harmonic phonons (r²SCAN, with PBEsol+U's Born charges) run on NiHfF₆ [R3̄] finished: lowest zone-centre optical mode frequency calculated with r2SCAN (negative if imaginary) = 101 1/cm, maximum Γ-point phonon frequency ω_max (r²SCAN, no non-analytic term correction) = 653 1/cm, min. cell-doubling phonon freq. (r2SCAN, imaginary as negative) = 53 1/cm, r2SCAN most negative phonon frequency (0 if no imaginary modes) = 0 1/cm, max. phonon freq. (r2SCAN) = 653 1/cm, average phonon frequency (r2SCAN) = 276 1/cm
r²SCAN, harmonic run on Pd₂AsTe [P6̄m2], element: Te finished: lowest zone-centre optical mode frequency calculated with r2SCAN (negative if imaginary) = 81 1/cm, maximum Γ-point phonon frequency ω_max (r²SCAN, no non-analytic term correction) = 185 1/cm, min. cell-doubling phonon freq. (r2SCAN, imaginary as negative) = 30 1/cm, r2SCAN most negative phonon frequency (0 if no imaginary modes) = 0 1/cm, max. phonon freq. (r2SCAN) = 200 1/cm, average phonon frequency (r2SCAN) = 110 1/cm
r²SCAN, harmonic run on NbMo₃Co₄Si₄ [Cm] finished: lowest zone-centre optical mode frequency calculated with r2SCAN (negative if imaginary) = 143 1/cm, maximum Γ-point phonon frequency ω_max (r²SCAN, no non-analytic term correction) = 513 1/cm, min. cell-doubling phonon freq. (r2SCAN, imaginary as negative) = 87 1/cm, r2SCAN most negative phonon frequency (0 if no imaginary modes) = 0 1/cm, max. phonon freq. (r2SCAN) = 513 1/cm, average phonon frequency (r2SCAN) = 261 1/cm
r²SCAN, harmonic run on half-Heusler TiPdSn [F4̄3m] finished: lowest zone-centre optical mode frequency calculated with r2SCAN (negative if imaginary) = 191 1/cm, maximum Γ-point phonon frequency ω_max (r²SCAN, no non-analytic term correction) = 218 1/cm, min. cell-doubling phonon freq. (r2SCAN, imaginary as negative) = 86 1/cm, r2SCAN most negative phonon frequency (0 if no imaginary modes) = 0 1/cm, max. phonon freq. (r2SCAN) = 250 1/cm, average phonon frequency (r2SCAN) = 170 1/cm
r²SCAN, harmonic run on Nb5Si3 [P63/mcm] finished: lowest zone-centre optical mode frequency calculated with r2SCAN (negative if imaginary) = 31 1/cm, maximum Γ-point phonon frequency ω_max (r²SCAN, no non-analytic term correction) = 436 1/cm, min. cell-doubling phonon freq. (r2SCAN, imaginary as negative) = -26 1/cm, r2SCAN most negative phonon frequency (0 if no imaginary modes) = -26 1/cm, max. phonon freq. (r2SCAN) = 437 1/cm